Simulation summary

[PET-OMAD-S (machine-learned potential)] Cd4MgS5 in I-4m2: conventional cell volume = 485.5 Å³, number of formula units Z = 2, volume per atom = 24.27 Å³
[r2SCAN+rVV10] Ge3Te4 in R-3m, no. 166: conventional cell volume (hexagonal axes) = 571.2 Å³, number of formula units Z = 3
[r²SCAN] Be5Ge2Si3N10 in I-4, no. 82: conventional cell volume = 692.8 Å³, number of formula units Z = 4
[GGA-PBE] rubidium hexafluoroniobate(V) in Fm-3m, no. 225: conventional cell volume = 871.4 Å³, number of atoms in the cell = 32, volume per atom = 27.23 Å³
[PET-OMat-S+D3(BJ) (machine-learned potential)] AgZnPS4 in I-4, no. 82: conventional cell volume = 300.4 Å³, number of formula units Z = 2
[SevenNet-l3i5 (machine-learned potential)] Cd2HgTe3 in I4/mmm, no. 139: conventional cell volume (12 atoms) = 349.5 Å³, volume per atom = 29.12 Å³
[HSE] AgMgF3 in R-3, no. 148: conventional cell volume (hexagonal axes) = 411.9 Å³, number of atoms in the cell = 30
[LDA] LiC in Immm, no. 71: conventional cell volume = 86.13 Å³, number of atoms in the cell = 8
[SevenNet-l3i5 (machine-learned potential)] GaAl4P2N3 in C2, no. 5: conventional cell volume (Z = 2) = 277.6 Å³
[r²SCAN] MgAg4Sn in F-43m, no. 216: conventional cell volume = 469.4 Å³, number of formula units Z = 4
[optPBE-vdW] ZrGeO4 in I41/amd: conventional cell volume (24 atoms) = 291.4 Å³
[r2SCAN+D3(BJ)] ordered HgTe0.5Se0.5 in Pmn21, no. 31: conventional cell volume = 244.1 Å³, number of atoms in the cell = 8, volume per atom = 30.51 Å³
[PET-MAD-S 1.6 (machine-learned potential)] Y4Se3STe2 in C2, no. 5: conventional cell volume = 637.3 Å³, number of formula units Z = 2
[PET-MAD-S 1.6 (machine-learned potential)] Ta8CuAuAlGa in P422: conventional cell volume (12 atoms) = 203.1 Å³, volume per atom = 16.93 Å³
[r2SCAN+rVV10] YTeCl in Pnma, no. 62: conventional cell volume (Z = 4) = 378.2 Å³
[r²SCAN] Hf2MoPt in P4/mmm, no. 123: conventional cell volume = 72.11 Å³, number of formula units Z = 1, volume per atom = 18.03 Å³
[GGA-PBE] V2TlS2 in I4/mmm: conventional cell volume (Z = 2) = 194.7 Å³, volume per atom = 19.47 Å³
[GGA-PBEsol] NbRuMo4 in Cmm2: conventional cell volume (12 atoms) = 184.4 Å³
[r²SCAN] NbNi14Sb in P4/mmm: conventional cell volume (16 atoms) = 182.9 Å³
[optB88-vdW] ordered Hf0.5Ti0.5Ir3 in Fm-3m, no. 225: conventional cell volume = 482.0 Å³, number of atoms in the cell = 32, volume per atom = 15.06 Å³
[MACE-MPA-0 (machine-learned potential)] PtAg2NiSi4 in Pm, no. 6: conventional cell volume (8 atoms) = 137.0 Å³
[optPBE-vdW] KNbS3 in Amm2 (remark: doubtful: it relaxed to a cell whose proportions differ from the given one's by over 8%): conventional cell volume = 254.1 Å³, number of formula units Z = 2
[LDA] Sc2GeTe4 in C2/m: conventional cell volume = 388.1 Å³, number of formula units Z = 2
[r²SCAN] La2CoCuO6 in R-3, no. 148 (remark: doubtful): conventional cell volume (hexagonal axes) = 347.7 Å³, number of atoms in the cell = 30
[r²SCAN] V3Mn2Si3 in P63/mcm, no. 193: conventional cell volume = 200.2 Å³, number of atoms in the cell = 16
[r2SCAN+SOC] TiNbSi4 in F222, no. 22: conventional cell volume = 342.9 Å³, number of formula units Z = 4
[r²SCAN] CoRu3Pd4Si4 in I-42m, no. 121: conventional cell volume (24 atoms) = 339.0 Å³
[LDA] CsPbBr3 in Pnma: conventional cell volume = 685.9 Å³, number of atoms in the cell = 20
[r2SCAN+rVV10] hafnium(IV) oxide in P42/nmc, no. 137: conventional cell volume = 65.94 Å³, number of formula units Z = 2, volume per atom = 10.99 Å³
[optPBE-vdW] BaMgLaBiO5 in Imm2, no. 44: conventional cell volume = 280.7 Å³, number of formula units Z = 2
[PET-MAD-S 1.6+D3(BJ) (machine-learned potential)] NaIH6 in R-3m, no. 166 (remark: doubtful: it relaxed to a cell whose proportions differ from the given one's by over 8%): conventional cell volume (hexagonal axes, Z = 3) = 430.1 Å³
[PET-OMAD-S (machine-learned potential)] W2C in P-31m: conventional cell volume = 111.2 Å³, number of formula units Z = 3, volume per atom = 12.35 Å³